- orthorhombic FeNi<sub>5</sub>Pt<sub>6</sub> (space group Immm, No. 71): DFT (r2SCAN) sizes of spin moments (with spin-orbit coupling, Fe) 3.39 μB, sizes of spin moments (with spin-orbit coupling, Ni) 0.96 μB, sizes of spin moments (with spin-orbit coupling, Pt) 0.38 μB, net spin moment (with spin-orbit coupling) 9.99 μB per formula unit
- monoclinic K<sub>3</sub>NaPa<sub>2</sub>Se<sub>6</sub> (space group C2/m, No. 12): r²SCAN+rVV10 sizes of spin moments (with spin-orbit coupling, Pa) 0.86 μB
- hexagonal FeSc<sub>6</sub>Sn<sub>2</sub> (space group P-62m, No. 189): DFT (r2SCAN) sizes of spin moments (with spin-orbit coupling, Sc) 0.33 μB, sizes of spin moments (with spin-orbit coupling, Fe) 2.55 μB, net spin moment (with spin-orbit coupling) 1.16 μB per formula unit
- triclinic CsI<sub>8</sub>Pb<sub>2</sub>V (space group P-1, No. 2): r²SCAN+U+rVV10 sizes of spin moments (with spin-orbit coupling, V) 2.00 μB
- tetragonal Na<sub>2</sub>PaS<sub>4</sub>Sr (space group I-4m2, No. 119): r²SCAN+rVV10 sizes of spin moments (with spin-orbit coupling, Pa) 0.81 μB
- triclinic CuO<sub>7</sub>P<sub>2</sub>Ra (space group P-1, No. 2): DFT (r2SCAN) sizes of spin moments (with spin-orbit coupling, Cu) 0.71 μB
- cubic CoHfIrTi (space group F-43m, No. 216): DFT (r2SCAN) sizes of spin moments (with spin-orbit coupling, Co) 1.64 μB, sizes of spin moments (with spin-orbit coupling, Ir) 0.19 μB, net spin moment (with spin-orbit coupling) 1.76 μB per formula unit
- monoclinic N<sub>6</sub>Na<sub>3</sub>TiU<sub>2</sub> (space group C2/m, No. 12): DFT (r2SCAN) sizes of spin moments (with spin-orbit coupling, U) 0.37 μB
- monoclinic MoO<sub>8</sub>W<sub>2</sub>Y (space group P2/c, No. 13): r²SCAN+U sizes of spin moments (with spin-orbit coupling, W) 0.40 μB, sizes of spin moments (with spin-orbit coupling, Mo) 1.70 μB
- monoclinic LaLi<sub>3</sub>Pu<sub>2</sub>S<sub>6</sub> (space group C2/m, No. 12): DFT (r2SCAN) sizes of spin moments (with spin-orbit coupling, Pu) 4.53 μB
- CaIrCu (space group Imma): DFT (r2SCAN) sizes of spin moments (with spin-orbit coupling, Ir) 0.22 μB, net spin moment (with spin-orbit coupling) 0.22 μB per formula unit
- trigonal Al<sub>3</sub>Fe<sub>8</sub>Hf (space group P3m1, No. 156): DFT (r2SCAN) sizes of spin moments (with spin-orbit coupling, Hf) 0.47 μB
- monoclinic Cs<sub>3</sub>F<sub>6</sub>Np (space group C2/m, No. 12): r²SCAN+U sizes of spin moments (with spin-orbit coupling, Np) 3.32 μB, net spin moment (with spin-orbit coupling) 3.88 μB per formula unit